With r²SCAN, we obtain for Cs2AgF4 (space group I4/mmm) a states at the Fermi level of 0.12 per eV per atom.

Calculations on Mg3Pd12Sn (space group P4/mmm) with r²SCAN yield a states at Fermi level with spin-orbit coupling of 0.78 per eV per atom.